Computed values

* potassium lithium indium arsenide (K2LiInAs2) (Cmce, No. 64), temperature: 300 K: r2SCAN+rVV10 a-axis lattice thermal conductivity of a single 100 nm grain 1.8 W/(m K), intragrain lattice thermal conductivity along b for a grain size of 100 nm 0.78 W/(m K), κ_L ∥ c (within one 100 nm grain) 1.7 W/(m K)
* actinium mercury osmium oxide (Ac2HgOsO8) (C2/m, No. 12): DFT-r2SCAN distance between the nearest osmium and oxygen atoms 1.84 Å, distance between the nearest mercury and oxygen atoms 1.97 Å, distance between the nearest actinium and oxygen atoms 2.43 Å
* Ca5MnP4 (Cm): DFT-r2SCAN magnetic transition temperature from mean-field theory (MFT) 313 K, Curie–Weiss temperature -310 K, spin-wave bandwidth 34 meV, highest magnon speed 21 km/s
* cesium cobalt sulfide (Cs2CoS2) (Ibam, No. 72): r2SCAN+rVV10 net magnetic moment μ 0.00 μB/atom
* nickel oxide (Ni5O8) (R-3m, No. 166): r2SCAN+U mean atoms-in-molecules (AIM) basin volume for Ni 7.5 Å^3, mean atoms-in-molecules (AIM) basin volume for O 11.9 Å^3
* ThNiBN (P4/nmm, No. 129): DFT-r2SCAN max. atomic moment 0.34 μB, saturation magnetic polarisation J_s 0.00 T, absolute DOS spin polarization at E_F 0.00 %, min(E_non-FM) − E_FM -5 meV per magnetic atom
* CaGe2As2 (P42mc, No. 105): DFT-r2SCAN centroid of the occupied As 4p PDOS (E_F = 0) -3.20 eV
* double perovskite Sr2NdBiO6: r2SCAN shifted to the HSE06 gap 589 nm index of refraction with vibration direction nearly normal to (001) 2.03, refractive index at 589 nm for light polarized along b 2.05, refractive index at 589 nm in a direction 3° from the a axis 2.05
* NaPuAsO (P4/nmm): DFT-r2SCAN distance between the nearest plutonium and oxygen atoms 2.32 Å, distance between nearest sodium atoms 2.79 Å, distance between the nearest sodium and arsenic atoms 2.90 Å
* PdN2F3 (C2/m, No. 12): r2SCAN+rVV10 Pugh ratio (K/G) 2.11, speed of longitudinal sound waves 3.21 km/s, transverse elastic wave velocity v_t 1.73 km/s, mean sound velocity v_m 1.93 km/s, θ_D 236 K, theoretical minimum κ_L 0.63 W/(m K)
* barium chromium tantalum oxide (Ba4CrTa3O12) (Im-3m, No. 229): r2SCAN+U EFG V_zz (Ba) -3.12 ×10²¹ V/m², EFG asymmetry parameter η at the Ba site 0.00, absolute value of eQV_zz/h at the barium nucleus 17.8 MHz, highest-frequency Ba NQR line 8.91 MHz, EFG V_zz (Cr) 0.00 ×10²¹ V/m², EFG V_zz (Ta) -5.53 ×10²¹ V/m²
* Eu2CdBi2 (Cmc21): LDA+U computed E_gap 0.00 eV
* GeIrSe (P21, No. 4): DFT-r2SCAN rms vibrational amplitude of germanium along a single axis at T = 298 K 0.064 Å, rms vibrational amplitude of iridium along a single axis at T = 298 K 0.053 Å, rms vibrational amplitude of selenium along a single axis at T = 298 K 0.060 Å
* cobalt gold selenide (CoAuSe2) (R-3m, No. 166): DFT-r2SCAN plasma frequency 0.38 eV, RMS Fermi velocity 1.76 ×10⁵ m/s, ρλ 641 ×10⁻¹⁶ Ω m², plasma frequency along the direction where it is lowest 0.36 eV, maximum plasma frequency 0.43 eV, resistivity–mean free path product along the best axis 527 ×10⁻¹⁶ Ω m²
* SrB2S4 (Cccm): BEEF-vdW (remark: without LO-TO splitting) highest optical phonon frequency at Γ 777 1/cm
* Pt4NiCu5 intermetallic (C2/m, No. 12): SevenNet-l3i5 (machine-learned potential) (remark: without LO-TO splitting) highest optical phonon frequency at Γ 219 1/cm
* V(CO3)2 (I-42d, No. 122): r2SCAN+U ab-plane hole mass 20 m_0, m_h* (∥ c) 17 m_0
* Y2Te4O11 (C2/c, No. 15), temperature: 300 K: DFT-r2SCAN third-order anharmonic force in classically sampled thermal configurations as a percent of the harmonic force 15, Γ_4ph as a percentage of Γ_total for heat-carrying phonons 9, tunnelling contribution as a percentage of thermal conductivity 18
* MoSTe/InSe heterobilayer: r2SCAN+rVV10 with HSE06 band edges (remark: this method failed a lab check: barrier for holes) valence band offset E_v(InSe) − E_v(MoSTe) -1.654 eV
* Pr(HCO2)3 (R3m, No. 160): DFT-r2SCAN average on-site force constant of Pr 209 N/m, average on-site force constant of H 223 N/m, average on-site force constant of C 931 N/m, average on-site force constant of O 420 N/m
* RbPBr6 (C2/m, No. 12), biaxial ε_∥ = -1.5%, (001) plane: DFT-r2SCAN min. optical phonon freq. at Γ (imag. as negative) 18.96 1/cm
* Ca3Ga2Si2 (C2/m): DFT-r2SCAN distance between the nearest gallium and silicon atoms 2.44 Å, distance between the nearest calcium and silicon atoms 3.01 Å, distance between the nearest calcium and gallium atoms 3.06 Å
* LaMgGa2 intermetallic (Pnma, No. 62): DFT-r2SCAN plasma frequency 3.31 eV, RMS Fermi velocity 4.89 ×10⁵ m/s, ρλ 23.7 ×10⁻¹⁶ Ω m², plasma frequency along the direction where it is lowest 2.40 eV, maximum plasma frequency 3.73 eV, resistivity–mean free path product along the best axis 19.5 ×10⁻¹⁶ Ω m²
* strontium ruthenium phosphide (SrRuP) (P4/nmm, No. 129): r2SCAN+rVV10 EFG V_zz (Sr) -5.81 ×10²¹ V/m², EFG asymmetry parameter η at the Sr site 0.00, absolute value of eQV_zz/h at the strontium nucleus 42.9 MHz, highest-frequency Sr NQR line 7.15 MHz, EFG V_zz (Ru) 4.95 ×10²¹ V/m², EFG asymmetry parameter η at the Ru site 0.00